Calculated properties

When K₂CaZrSe₄ (space group P2/m, no. 10) (600 K) is calculated with r2SCAN+rVV10, the 50% quantile of the κ_L-weighted phonon frequency distribution for a 100 nm grain size is 65 1/cm and the 90% quantile of the κ_L-weighted phonon frequency distribution for a 100 nm grain size is 136 1/cm.

When Ti2Pt2GaSb (space group I-42d) (at 600 K) is calculated with r2SCAN, the 50% quantile of the κ_L-weighted phonon frequency distribution for a 100 nm grain size is 65 1/cm and the 90% quantile of the κ_L-weighted phonon frequency distribution for a 100 nm grain size is 121 1/cm.

When LiHo₃Ge₂O₈F₂ (space group C2/c, no. 15) (600 K) is calculated with r2SCAN, the 50% quantile of the κ_L-weighted phonon frequency distribution for a 100 nm grain size is 52 1/cm and the 90% quantile of the κ_L-weighted phonon frequency distribution for a 100 nm grain size is 220 1/cm.

We ran r2SCAN+rVV10 on HgCdS₂ (space group Pmn2₁, no. 31) (300 K) and found that its 50% quantile of the κ_L-weighted phonon frequency distribution for a 100 nm grain size is 56 1/cm and its 90% quantile of the κ_L-weighted phonon frequency distribution for a 100 nm grain size is 117 1/cm.

We ran r2SCAN+rVV10 on Sc₂VTe₄ (space group Cm, no. 8) (600 K) and found that its 50% quantile of the κ_L-weighted phonon frequency distribution for a 100 nm grain size is 50 1/cm and its 90% quantile of the κ_L-weighted phonon frequency distribution for a 100 nm grain size is 91 1/cm.

When antifluorite dicalcium silicide (600 K) is calculated with r2SCAN, the 50% quantile of the κ_L-weighted phonon frequency distribution for a 100 nm grain size is 99 1/cm and the 90% quantile of the κ_L-weighted phonon frequency distribution for a 100 nm grain size is 177 1/cm.

We ran r2SCAN on YScO2Te (space group P21/m) (at 300 K) and found that its 50% quantile of the κ_L-weighted phonon frequency distribution for a 100 nm grain size is 84 1/cm and its 90% quantile of the κ_L-weighted phonon frequency distribution for a 100 nm grain size is 346 1/cm.

When CoInTiS₃ (space group P2₁/m, no. 11) (300 K) is calculated with r2SCAN+rVV10, the 50% quantile of the κ_L-weighted phonon frequency distribution for a 100 nm grain size is 90 1/cm and the 90% quantile of the κ_L-weighted phonon frequency distribution for a 100 nm grain size is 248 1/cm.

When L10 MnPd (space group P4/mmm, no. 123) (300 K) is calculated with r2SCAN, the 50% quantile of the κ_L-weighted phonon frequency distribution for a 100 nm grain size is 118 1/cm and the 90% quantile of the κ_L-weighted phonon frequency distribution for a 100 nm grain size is 183 1/cm.

We ran r2SCAN+rVV10 on Ba₂MnAs₂ (space group Ibam, no. 72) (600 K) and found that its 50% quantile of the κ_L-weighted phonon frequency distribution for a 100 nm grain size is 41 1/cm and its 90% quantile of the κ_L-weighted phonon frequency distribution for a 100 nm grain size is 94 1/cm.

When MgCr2O4 (space group Fd-3m) (at 300 K) is calculated with r2SCAN+U, the 50% quantile of the κ_L-weighted phonon frequency distribution for a 100 nm grain size is 139 1/cm and the 90% quantile of the κ_L-weighted phonon frequency distribution for a 100 nm grain size is 313 1/cm.

We ran r2SCAN on orthorhombic neodymium(III) sulfide (300 K) and found that its 50% quantile of the κ_L-weighted phonon frequency distribution for a 100 nm grain size is 63 1/cm and its 90% quantile of the κ_L-weighted phonon frequency distribution for a 100 nm grain size is 135 1/cm.